{"compound": "Al3K2RbF12", "space_group": "R-3m, #166", "method": "DFT (r2SCAN)", "hole mass (in the ab plane) [m_e]": 11, "hole mass (along c) [m_e]": 16}
{"compound": "C14H19BF2O3", "space_group": "P-1, #2", "method": "r2SCAN+rVV10", "hole mass (at 8° from a) [m_e]": 5.5, "hole mass (at 5° from [01−1]) [m_e]": 13, "hole mass (at 25° from [011]) [m_e]": 42}
{"compound": "Fe5O2F8", "space_group": "P21/c, #14", "method": "r2SCAN+U", "hole mass (along b) [m_e]": 19, "hole mass (along c) [m_e]": 50}
{"compound": "AlFe2YSr2O7", "space_group": "Ima2, #46", "method": "r2SCAN+U", "hole mass (along b) [m_e]": 3.4, "hole mass (along c) [m_e]": 3.8, "hole mass (along a) [m_e]": 10}
{"compound": "C12H17PS", "space_group": "P1, #1", "method": "r2SCAN+rVV10", "hole mass (at 8° from [11−1]) [m_e]": 3.5, "hole mass (at 21° from [1−11]) [m_e]": 17}
{"compound": "Lu2O3", "space_group": "R-3c, #167", "method": "DFT (r2SCAN)", "hole mass (in the ab plane) [m_e]": 4.0, "hole mass (along c) [m_e]": 3.9}
{"compound": "BeNa2GeO4", "space_group": "P21/c, #14", "method": "DFT (r2SCAN)", "hole mass (along [101]) [m_e]": 5.2, "hole mass (along b) [m_e]": 13, "hole mass (at 20° from [10−1]) [m_e]": 17}
{"compound": "CuEr3SiS7", "space_group": "P63, #173", "method": "DFT (r2SCAN)", "hole mass (in the ab plane) [m_e]": 1.0, "hole mass (along c) [m_e]": 3.8}
{"compound": "C10H14N8O2", "space_group": "P-1, #2", "method": "r2SCAN+rVV10", "hole mass (at 7° from c) [m_e]": 1.2, "hole mass (at 6° from the normal to the ac plane) [m_e]": 8.4, "hole mass (at 10° from the normal to the bc plane) [m_e]": 9.1}
{"compound": "C13H4F5N", "space_group": "P-1, #2", "method": "r2SCAN+rVV10", "hole mass (along b) [m_e]": 2.5, "hole mass (at 5° from a) [m_e]": 7.8}
{"compound": "Mn2Cs3Cl2F5", "space_group": "I4/mmm, #139", "method": "r2SCAN+U", "hole mass (in the ab plane) [m_e]": 28, "hole mass (along c) [m_e]": 25}
{"compound": "ThAuRbTe3", "space_group": "Cmcm, #63", "method": "r2SCAN+rVV10", "hole mass (along a) [m_e]": 0.23, "hole mass (along c) [m_e]": 1.0, "hole mass (along b) [m_e]": 6.3}